Simulation summary

Sn<sub>2</sub>IrCa (Cmcm, #63) by r2SCAN => electrons per atom (filled shells, Ir 5d) 8.3, band centre from the Fermi level (filled shells, Ir 5d) -2.69 eV, electrons per atom (filled shells, Sn 5s) 1.5, band centre from the Fermi level (filled shells, Sn 5s) -7.79 eV, electrons per atom (filled shells, Sn 5p) 2.9, band centre from the Fermi level (filled shells, Sn 5p) -3.30 eV
Tutton salt Tl<sub>2</sub>Zn(SO<sub>4</sub>)<sub>2</sub>·6H<sub>2</sub>O by r2SCAN => electrons per atom (filled shells, Tl 6s) 2.0, band centre from the valence band top (filled shells, Tl 6s) -2.20 eV, electrons per atom (filled shells, Tl 6p) 0.4, band centre from the valence band top (filled shells, Tl 6p) -2.91 eV, electrons per atom (filled shells, Zn 3d) 10, band centre from the valence band top (filled shells, Zn 3d) -3.55 eV